DFT results

[r2SCAN] Zr3Cr2Ga6 in Pmmn: cell volume = 376.6 Å³, number of formula units Z = 2, volume per atom = 17.12 Å³
[PET-OMat-S (machine-learned potential)] CaAl2Si2 in P4mm: unit cell volume (Z = 1) = 119.7 Å³, volume per atom = 23.95 Å³